1. zirconium copper phosphide (ZrCu<sub>2</sub>P<sub>2</sub>) (space group Cmcm, No. 63): r2SCAN meta-GGA (remark: metallic, and in good metals electrons carry most of the heat) bulk over shear modulus 2.00, longitudinal sound speed 6.17 km/s, transverse sound speed 3.38 km/s, mean sound speed 3.76 km/s, Debye temperature 462 K, minimum lattice thermal conductivity 1.2 W/(m K)
2. calcium palladium oxide (CaPdO<sub>3</sub>) (space group Cmcm, No. 63): r2SCAN meta-GGA bulk over shear modulus 1.95, longitudinal sound speed 6.86 km/s, transverse sound speed 3.78 km/s, mean sound speed 4.22 km/s, Debye temperature 561 K, minimum lattice thermal conductivity 1.6 W/(m K)
3. CeCo4B4-type DyRh4B4: r2SCAN meta-GGA (remark: metallic, and in good metals electrons carry most of the heat) bulk over shear modulus 2.39, longitudinal sound speed 6.23 km/s, transverse sound speed 3.23 km/s, mean sound speed 3.62 km/s, Debye temperature 476 K, minimum lattice thermal conductivity 1.4 W/(m K)
4. Sc<sub>2</sub>Pt<sub>4</sub>GaSn intermetallic (space group Amm2, No. 38): r2SCAN meta-GGA (remark: metallic, and in good metals electrons carry most of the heat) bulk over shear modulus 3.00, longitudinal sound speed 4.15 km/s, transverse sound speed 1.99 km/s, mean sound speed 2.24 km/s, Debye temperature 256 K, minimum lattice thermal conductivity 0.67 W/(m K)
5. Pb<sub>2</sub>Cd<sub>3</sub>(SeO<sub>3</sub>)<sub>4</sub>I<sub>2</sub> (space group P2/c, No. 13): r2SCAN meta-GGA bulk over shear modulus 1.96, longitudinal sound speed 3.02 km/s, transverse sound speed 1.67 km/s, mean sound speed 1.86 km/s, Debye temperature 206 K, minimum lattice thermal conductivity 0.49 W/(m K)
6. MnRh<sub>4</sub>AuGa<sub>2</sub> intermetallic (space group P4/mmm, No. 123): r2SCAN meta-GGA (remark: metallic, and in good metals electrons carry most of the heat) bulk over shear modulus 2.88, longitudinal sound speed 5.01 km/s, transverse sound speed 2.44 km/s, mean sound speed 2.74 km/s, Debye temperature 336 K, minimum lattice thermal conductivity 0.94 W/(m K)
7. Ti<sub>5</sub>VIr<sub>6</sub> intermetallic (space group Immm, No. 71): r2SCAN meta-GGA (remark: metallic, and in good metals electrons carry most of the heat) bulk over shear modulus 2.26, longitudinal sound speed 5.36 km/s, transverse sound speed 2.83 km/s, mean sound speed 3.17 km/s, Debye temperature 384 K, minimum lattice thermal conductivity 1.0 W/(m K)
8. Ge2SeS (space group Pmc21): r²SCAN+rVV10 bulk over shear modulus 1.35, longitudinal sound speed 3.53 km/s, transverse sound speed 2.15 km/s, mean sound speed 2.38 km/s, Debye temperature 251 K, minimum lattice thermal conductivity 0.55 W/(m K)